monoclinic SrIn2Sn (P2_1/m); r2SCAN; elastic stiffness constant C44: 16.8 GPa; elastic stiffness constant C55: 16.4 GPa; elastic stiffness constant C66: 12.3 GPa; elastic stiffness constant C15: 1.2 GPa; elastic stiffness constant C25: -3.1 GPa; elastic stiffness constant C35: 0.7 GPa
monoclinic Cu4PtO5 (P2/m); r2SCAN; elastic stiffness constant C11: 183 GPa; elastic stiffness constant C12: 141 GPa; elastic stiffness constant C13: 156 GPa; elastic stiffness constant C22: 385 GPa; elastic stiffness constant C23: 138 GPa; elastic stiffness constant C33: 180 GPa
Sc2TiNiIr2Al3 (Amm2); r2SCAN; elastic stiffness constant C11: 177 GPa; elastic stiffness constant C12: 132 GPa; elastic stiffness constant C13: 111 GPa; elastic stiffness constant C22: 202 GPa; elastic stiffness constant C23: 125 GPa; elastic stiffness constant C33: 230 GPa
Sr3AsN (Pnma); r2SCAN+rVV10; elastic stiffness constant C11: 85.4 GPa; elastic stiffness constant C12: 25.6 GPa; elastic stiffness constant C13: 36.8 GPa; elastic stiffness constant C22: 105 GPa; elastic stiffness constant C23: 34.2 GPa; elastic stiffness constant C33: 90.7 GPa
orthorhombic RbHo2Cu3S5 (Cmcm); r2SCAN; elastic stiffness constant C11: 137 GPa; elastic stiffness constant C12: 47.1 GPa; elastic stiffness constant C13: 15.2 GPa; elastic stiffness constant C22: 107 GPa; elastic stiffness constant C23: 29.8 GPa; elastic stiffness constant C33: 117 GPa
monoclinic Ge4SiS6 (Cc); r2SCAN+rVV10 and r2SCAN; elastic stiffness constant C11: 25.0 GPa; elastic stiffness constant C12: 8.3 GPa; elastic stiffness constant C13: 10.9 GPa; elastic stiffness constant C22: 48.1 GPa; elastic stiffness constant C23: 17.0 GPa; elastic stiffness constant C33: 37.8 GPa
tetragonal LaIrAuGa2 (P4/nmm); r2SCAN (remark: elastically unstable); elastic stiffness constant C11: 149 GPa; elastic stiffness constant C12: 93.7 GPa; elastic stiffness constant C13: 108 GPa; elastic stiffness constant C33: 166 GPa; elastic stiffness constant C44: 34.1 GPa; elastic stiffness constant C66: -1.1 GPa
orthorhombic Sc5TaRh6 (Cmmm); r2SCAN; elastic stiffness constant C11: 219 GPa; elastic stiffness constant C12: 97.6 GPa; elastic stiffness constant C13: 146 GPa; elastic stiffness constant C22: 211 GPa; elastic stiffness constant C23: 148 GPa; elastic stiffness constant C33: 176 GPa
NaY3SiS7 (P63); r2SCAN; elastic stiffness constant C11: 120 GPa; elastic stiffness constant C12: 38.1 GPa; elastic stiffness constant C13: 55.4 GPa; elastic stiffness constant C33: 78.3 GPa; elastic stiffness constant C44: 45.5 GPa
hexagonal Zr3RhIr2Ga3 (P-62m); r2SCAN; elastic stiffness constant C11: 272 GPa; elastic stiffness constant C12: 124 GPa; elastic stiffness constant C13: 153 GPa; elastic stiffness constant C33: 177 GPa; elastic stiffness constant C44: 88.5 GPa
triclinic C12H15ClN2O2S (P-1); r2SCAN+rVV10; elastic stiffness constant C11: 20.6 GPa; elastic stiffness constant C12: 9.6 GPa; elastic stiffness constant C13: 10.7 GPa; elastic stiffness constant C22: 21.0 GPa; elastic stiffness constant C23: 11.0 GPa; elastic stiffness constant C33: 25.5 GPa
orthorhombic Y5RuAu2 (Pbam); r2SCAN; elastic stiffness constant C11: 77.5 GPa; elastic stiffness constant C12: 53.9 GPa; elastic stiffness constant C13: 70.5 GPa; elastic stiffness constant C22: 109 GPa; elastic stiffness constant C23: 62.3 GPa; elastic stiffness constant C33: 110 GPa
chalcostibite CuSbS2 (Pnma); r2SCAN+rVV10; elastic stiffness constant C11: 117 GPa; elastic stiffness constant C12: 28.1 GPa; elastic stiffness constant C13: 28.3 GPa; elastic stiffness constant C22: 108 GPa; elastic stiffness constant C23: 42.1 GPa; elastic stiffness constant C33: 81.4 GPa
triclinic titanium monoxide (P1); r2SCAN+U; elastic stiffness constant C24: -7.8 GPa; elastic stiffness constant C25: 1.3 GPa; elastic stiffness constant C26: -2.4 GPa; elastic stiffness constant C34: 8.3 GPa; elastic stiffness constant C35: -27.6 GPa; elastic stiffness constant C36: -11.7 GPa
ScAlB4 (Cmmm); r2SCAN; elastic stiffness constant C11: 557 GPa; elastic stiffness constant C12: 67.4 GPa; elastic stiffness constant C13: 29.4 GPa; elastic stiffness constant C22: 536 GPa; elastic stiffness constant C23: 42.0 GPa; elastic stiffness constant C33: 387 GPa
La4CoSn2 (P21/m); r2SCAN; elastic stiffness constant C46: 11.3 GPa
tetragonal HfTiNbAu (P4mm); r2SCAN; elastic stiffness constant C11: 178 GPa; elastic stiffness constant C12: 145 GPa; elastic stiffness constant C13: 121 GPa; elastic stiffness constant C33: 187 GPa; elastic stiffness constant C44: 64.7 GPa; elastic stiffness constant C66: 56.8 GPa
hexagonal WTeSe (P-6m2); r2SCAN+rVV10; elastic stiffness constant C11: 172 GPa; elastic stiffness constant C12: 32.7 GPa; elastic stiffness constant C13: 11.3 GPa; elastic stiffness constant C33: 47.2 GPa; elastic stiffness constant C44: 17.5 GPa
monoclinic C24H28O11S2 (C2); r2SCAN+rVV10; elastic stiffness constant C11: 18.9 GPa; elastic stiffness constant C12: 7.8 GPa; elastic stiffness constant C13: 12.8 GPa; elastic stiffness constant C22: 18.0 GPa; elastic stiffness constant C23: 9.4 GPa; elastic stiffness constant C33: 16.4 GPa
monoclinic Ga2(SO4)(TeO3)(OH)2 (P2_1/m); r2SCAN+rVV10; elastic stiffness constant C11: 135 GPa; elastic stiffness constant C12: 46.2 GPa; elastic stiffness constant C13: 45.7 GPa; elastic stiffness constant C22: 155 GPa; elastic stiffness constant C23: 30.5 GPa; elastic stiffness constant C33: 80.1 GPa
tetragonal ErFe2Ge2 (I4/mmm); r2SCAN; elastic stiffness constant C11: 172 GPa; elastic stiffness constant C12: 100 GPa; elastic stiffness constant C13: 75.8 GPa; elastic stiffness constant C33: 200 GPa; elastic stiffness constant C44: 56.8 GPa; elastic stiffness constant C66: 85.3 GPa
Mg3In4 (Cmmm); r2SCAN; elastic stiffness constant C11: 69.2 GPa; elastic stiffness constant C12: 32.7 GPa; elastic stiffness constant C13: 33.8 GPa; elastic stiffness constant C22: 86.9 GPa; elastic stiffness constant C23: 27.8 GPa; elastic stiffness constant C33: 75.1 GPa
monoclinic Ba8PtO2 (C2/m); r2SCAN+rVV10; elastic stiffness constant C44: 7.5 GPa; elastic stiffness constant C55: 6.3 GPa; elastic stiffness constant C66: 8.5 GPa; elastic stiffness constant C15: -0.6 GPa; elastic stiffness constant C25: -0.3 GPa; elastic stiffness constant C35: 2.0 GPa
cubic Zr8C5 (P4_332); r2SCAN; elastic stiffness constant C11: 254 GPa; elastic stiffness constant C12: 100 GPa; elastic stiffness constant C44: 115 GPa